{"formula": "amorphous Sn57In43 oxide", "xc": "r2SCAN+rVV10", "remark": "a learned potential made the glass", "harmonic heat capacity (100 K) [J/(g K)]": 0.159, "harmonic heat capacity (150 K) [J/(g K)]": 0.234, "harmonic heat capacity (200 K) [J/(g K)]": 0.292, "harmonic heat capacity (250 K) [J/(g K)]": 0.335, "harmonic heat capacity (300 K) [J/(g K)]": 0.367, "harmonic heat capacity (400 K) [J/(g K)]": 0.406}
{"formula": "amorphous Nb0.71Bi0.29O2.21", "xc": "r2SCAN+rVV10", "remark": "a learned potential made the glass", "harmonic heat capacity (100 K) [J/(g K)]": 0.173, "harmonic heat capacity (150 K) [J/(g K)]": 0.248, "harmonic heat capacity (200 K) [J/(g K)]": 0.304, "harmonic heat capacity (250 K) [J/(g K)]": 0.346, "harmonic heat capacity (300 K) [J/(g K)]": 0.377, "harmonic heat capacity (400 K) [J/(g K)]": 0.418}
{"formula": "amorphous Si–C (59 at.% Si and 41 at.% C, density 2.500 g/cm³)", "xc": "r2SCAN+rVV10", "remark": "a learned potential made the glass", "harmonic heat capacity (500 K) [J/(g K)]": 0.974, "harmonic heat capacity (600 K) [J/(g K)]": 1.02}
{"formula": "amorphous Sb0.24Te0.26S0.5", "xc": "r2SCAN+rVV10", "remark": "a learned potential made the glass", "harmonic heat capacity (500 K) [J/(g K)]": 0.310, "harmonic heat capacity (600 K) [J/(g K)]": 0.313}
{"formula": "amorphous Si-N-H (14 at.% N and 7 at.% H, balance Si, density 2.344 g/cm³)", "xc": "r2SCAN+rVV10", "remark": "a learned potential made the glass", "harmonic heat capacity (500 K) [J/(g K)]": 0.891, "harmonic heat capacity (600 K) [J/(g K)]": 0.925}
{"formula": "amorphous Sb0.41Se0.59", "xc": "r2SCAN+rVV10", "remark": "a learned potential made the glass", "harmonic heat capacity (100 K) [J/(g K)]": 0.200, "harmonic heat capacity (150 K) [J/(g K)]": 0.228, "harmonic heat capacity (200 K) [J/(g K)]": 0.240, "harmonic heat capacity (250 K) [J/(g K)]": 0.246, "harmonic heat capacity (300 K) [J/(g K)]": 0.250, "harmonic heat capacity (400 K) [J/(g K)]": 0.254}
{"formula": "amorphous Al0.61Mg0.31Si0.08O1.385", "xc": "r2SCAN+rVV10", "remark": "a learned potential made the glass", "harmonic heat capacity (100 K) [J/(g K)]": 0.246, "harmonic heat capacity (150 K) [J/(g K)]": 0.427, "harmonic heat capacity (200 K) [J/(g K)]": 0.584, "harmonic heat capacity (250 K) [J/(g K)]": 0.711, "harmonic heat capacity (300 K) [J/(g K)]": 0.811, "harmonic heat capacity (400 K) [J/(g K)]": 0.948}
{"formula": "amorphous Sb19Ge16S43Te22", "xc": "r2SCAN+rVV10", "remark": "a learned potential made the glass", "harmonic heat capacity (100 K) [J/(g K)]": 0.208, "harmonic heat capacity (150 K) [J/(g K)]": 0.253, "harmonic heat capacity (200 K) [J/(g K)]": 0.278, "harmonic heat capacity (250 K) [J/(g K)]": 0.292, "harmonic heat capacity (300 K) [J/(g K)]": 0.302, "harmonic heat capacity (400 K) [J/(g K)]": 0.311}
{"formula": "amorphous Si-H (27 at.% H, balance Si, density 2.288 g/cm³)", "xc": "r2SCAN+rVV10", "remark": "a learned potential made the glass", "harmonic heat capacity (100 K) [J/(g K)]": 0.314, "harmonic heat capacity (150 K) [J/(g K)]": 0.486, "harmonic heat capacity (200 K) [J/(g K)]": 0.628, "harmonic heat capacity (250 K) [J/(g K)]": 0.736, "harmonic heat capacity (300 K) [J/(g K)]": 0.814, "harmonic heat capacity (400 K) [J/(g K)]": 0.917}
{"formula": "amorphous Al0.43Y0.38Hf0.19O1.595", "xc": "r2SCAN+rVV10", "remark": "a learned potential made the glass", "harmonic heat capacity (500 K) [J/(g K)]": 0.541, "harmonic heat capacity (600 K) [J/(g K)]": 0.562}
{"formula": "amorphous Si0.93Zr0.07O2", "xc": "r2SCAN+rVV10", "remark": "a learned potential made the glass", "harmonic heat capacity (500 K) [J/(g K)]": 0.912, "harmonic heat capacity (600 K) [J/(g K)]": 0.972}
{"formula": "amorphous C-H (11 at.% H, balance C, density 3.221 g/cm³)", "xc": "r2SCAN+rVV10", "remark": "a learned potential made the glass; the glass is under strong stress", "harmonic heat capacity (500 K) [J/(g K)]": 1.23, "harmonic heat capacity (600 K) [J/(g K)]": 1.44}
{"formula": "amorphous Fe0.68Cr0.09B0.23", "xc": "r2SCAN meta-GGA", "remark": "a learned potential made the glass", "harmonic heat capacity (500 K) [J/(g K)]": 0.516, "harmonic heat capacity (600 K) [J/(g K)]": 0.526}
{"formula": "amorphous Ge0.44As0.2Te0.36", "xc": "r2SCAN+rVV10", "remark": "a learned potential made the glass", "harmonic heat capacity (500 K) [J/(g K)]": 0.265, "harmonic heat capacity (600 K) [J/(g K)]": 0.266}
{"formula": "amorphous C-H-Si-N (24 at.% H, 17 at.% Si and 10 at.% N, balance C, density 1.893 g/cm³)", "xc": "r2SCAN+rVV10", "remark": "a learned potential made the glass", "harmonic heat capacity (100 K) [J/(g K)]": 0.229, "harmonic heat capacity (150 K) [J/(g K)]": 0.402, "harmonic heat capacity (200 K) [J/(g K)]": 0.570, "harmonic heat capacity (250 K) [J/(g K)]": 0.727, "harmonic heat capacity (300 K) [J/(g K)]": 0.869, "harmonic heat capacity (400 K) [J/(g K)]": 1.11}
{"formula": "amorphous Si0.56Li0.29Y0.15O1.49", "xc": "r2SCAN+rVV10", "remark": "a learned potential made the glass", "harmonic heat capacity (500 K) [J/(g K)]": 0.927, "harmonic heat capacity (600 K) [J/(g K)]": 0.978}